Dy5B2C5 in P4/ncc by r²SCAN => mean Dy Bader volume 15.5 Å³, mean B Bader volume 5.0 Å³, mean C Bader volume 18.0 Å³
SrFe2Rh3 in P6/mmm by r²SCAN => Re(ε) at 633 nm -4.2, ε″(633 nm) 29